Simulation summary

According to r²SCAN, Mg6Cd2Ga [P-62m] has a formation energy per atom of -0.1 eV per atom.